Simulation summary

trigonal TiSn2S5Se (P3m1)
functional: DFT (LDA)
formation energy from the elements: -0.83 eV/atom

cubic MgRhNiIn(110) (F-43m), thickness t = 4.4 Å
functional: DFT (r2SCAN)
average DOS within approximately ±0.2 eV of the Fermi level: 0.586 states/eV per atom

tetragonal Cu3CoS4 (I-42m)
functional: r2SCAN + spin-orbit coupling
orbital contribution to the Co magnetic moment with spins oriented along the c axis: 0.065 Bohr magnetons
Co orbital moment for magnetization along the a axis: 0.068 Bohr magnetons

wurtzite-derived Zn3MoN4, T/K = 600
functional: DFT (r2SCAN)
heat-carrier mean free path (median): 89 nm
median group velocity of heat-carrying phonons: 3.0 km s⁻¹
median heat-carrier lifetime: 23 ps

tetragonal WCr2(001) (I4/mmm), thickness t = 13.2 Å
functional: DFT (r2SCAN)
remark: doubtful
average DOS within approximately ±0.2 eV of the Fermi level: 0.556 states/eV per atom
degree of spin polarisation around E_F: 29.19 %
largest atomic spin magnetic moment: 2.846 Bohr magnetons

C8H7ClO2Ru (P21/c)
functional: r2SCAN+rVV10
theoretical min. direct gap: 2.99 eV

tetragonal KAuH3 (P4/mbm)
functional: r2SCAN+rVV10
formation energy from the elements: -0.22 eV/atom

monoclinic potassium hexabromotellurate
functional: r2SCAN+rVV10
stiffness matrix element C11: 20.5 GPa
stiffness matrix element C12: 11.6 GPa
stiffness matrix element C13: 13.1 GPa
stiffness matrix element C22: 17.6 GPa
stiffness matrix element C23: 12.9 GPa
stiffness matrix element C33: 22.8 GPa

monoclinic Ag4PtSe3 (P2_1/c)
functional: r2SCAN+rVV10
formation energy from the elements: -0.17 eV/atom

amorphous Hf32La30Si22Al16 oxide
functional: r2SCAN+rVV10
remark: a learned potential made the glass
mass per unit volume: 6.04 g/cm^3

orthorhombic SrCaMgAsP (Cmc2_1)
functional: r2SCAN and r2SCAN+rVV10
highest linear electro-optical (Pockels) coefficient: 1.75 pm/V
maximum n³r: 35.6 pm/V
highest n³r normalized by the relative permittivity in the field direction: 2.35 pm/V

triclinic C10H20N2O3 (P1)
functional: r2SCAN+rVV10
mean Bader basin volume V_Bader of C: 7.7 Å^3
mean Bader basin volume V_Bader of H: 6.4 Å^3
mean Bader basin volume V_Bader of O: 16.8 Å^3
mean Bader basin volume V_Bader of N: 14.0 Å^3